Calculated properties

formula  symmetry  case  theory  result
B4 Ir3 Rh3 Sc2  P2/m  -  r2SCAN  Sc 3d electron count per atom (filled states) 1.8; centroid of the occupied Sc 3d PDOS (EF = 0) -2.32 eV; Rh 4d electron count per atom (filled states) 8.2; centroid of the occupied Rh 4d PDOS (EF = 0) -3.71 eV; Ir 5d electron count per atom (filled states) 7.8; centroid of the occupied Ir 5d PDOS (EF = 0) -4.13 eV
Bi1 Eu2 Na3 Sb2 Sr1  Amm2  -  r2SCAN+rVV10  effective mass of electrons 0.25 m_e
As1 Au2 Cs4 P1  Amm2  -  PBEsol  V/N 34.4 Å3/atom
Cd1 Cs2 O4 Zr1  I-4  -  LDA  V/N 20.5 Å3/atom
B2 Eu1 K3 O6  Pnnm  -  r2SCAN  me* along b 7.8 m_e; electron effective mass along [001] 7.9 m_e; electron effective mass along a 13 m_e
Ag2 In3 La2  Cmcm  -  r2SCAN  principal component of the electric field gradient at the silver site -4.40 ×10²¹ V/m²; quadrupole asymmetry parameter for silver 0.21
As1 O9 V3  Cc  -  r2SCAN  C46 3.1 GPa
La4 Pd1 Zn3  P4/mmm  -  r2SCAN  Zn 3d electron count per atom (filled states) 9.9; centroid of the occupied Zn 3d PDOS (EF = 0) -7.14 eV
Cd1 Cs8 O12 Pb7  R3  -  HSE06  magnetic moment per atom 0.00 μB/atom
Al1 F5 Tl2  Cmcm  -  r2SCAN  main Raman peak position 510 1/cm; percent area of the most intense Raman band 63; scattering efficiency of the most intense Raman band 17 ×10⁻⁹ per cm per sr; total Raman scattering efficiency 26 ×10⁻⁹ per cm per sr; directionally averaged high-frequency permittivity 2.64
Mg1 Pd1 Rh1 Y1  F-43m  -  r2SCAN  nearest-neighbour Mg–Rh distance 2.87 Å; nearest-neighbour Y–Pd distance 2.87 Å; nearest-neighbour Y–Rh distance 2.87 Å
La2Ni3IrSi4  P4mm  193Ir Mössbauer spectrum  r2SCAN  δ(Ir) relative to metallic Ir 1.10 mm/s